Simulation summary

Li7Cu in C2/m was studied in HSEsol (remark: doubtful: it includes the strain energy of another functional's geometry), where its ΔE (vs. Cmmm phase) equals -4.30 meV/atom.